DFT results

compound & symmetry & functional & unit cell volume [Å³] & number of atoms in the cell \\
\hline
CsAgFe2I8 & P-3 & r2SCAN+U+rVV10 & 466.4 & 12 \\